Calculated properties

At the DFT (LDA) level, Cr4Al intermetallic (I4/m, #87) (remark: doubtful: it includes the strain energy of another functional's geometry) shows a formation enthalpy of -0.1 eV atom⁻¹.

According to DFT-r2SCAN, Ta2VRu5 intermetallic (Pbam, #55) has a formation enthalpy of -0.4 eV atom⁻¹.

At the DFT-r2SCAN level, the lithium rhodium germanide Li2RhGe2 (R-3m, #166) shows a formation enthalpy of -0.5 eV atom⁻¹.

According to DFT-r2SCAN, MgAu2Al intermetallic (P4/mmm, #123) has a formation enthalpy of -0.5 eV atom⁻¹.

According to DFT-r2SCAN, Sc6Si2TeSe3 (C2/m, #12) has a formation enthalpy of -1.4 eV atom⁻¹.

According to DFT-r2SCAN, the silver tin phosphide Ag4SnP10 (R3m, #160) has a formation enthalpy of -0.1 eV atom⁻¹.

At the r2SCAN+rVV10 level, Pb9O4Br10 (P4/n, #85) shows a formation enthalpy of -1.2 eV atom⁻¹.

At the DFT-r2SCAN level, the barium aluminum germanide BaAlGe3 (Fmm2, #42) shows a formation enthalpy of -0.3 eV atom⁻¹.